Formula	Symmetry	System	Method	Result
YPt2Si	Cmcm	-	DFT-r2SCAN	E_hull 18 meV per atom; E_coh per atom 6.26 eV atom⁻¹; electronic DOS g(EF) 0.29 per eV per atom; Sommerfeld constant without mass enhancement 2.76 mJ/(mol K²); ρ 12.15 g/cm^3; SOC-corrected formation energy -1.203 eV atom⁻¹
ordered W0.5Mo0.5Ru3	P-6m2	-	PBEsol+DMFT	linear specific heat coefficient γ 11.472 mJ/(mol K²)
Sc3NiZn2	P-3m1	same cell size and shape as Sc3PtZn2	PBEsol+DMFT	linear specific heat coefficient γ 10.830 mJ/(mol K²)
Ba3LaScS6	R-3c	-	r2SCAN+rVV10	constant-volume heat capacity at 50 K 84 J/(mol K); constant-volume heat capacity at 100 K 173 J/(mol K); constant-volume heat capacity at 200 K 239 J/(mol K); constant-volume heat capacity at 298 K 257 J/(mol K); constant-volume heat capacity at 600 K 270 J/(mol K); constant-volume heat capacity at 1000 K 273 J/(mol K)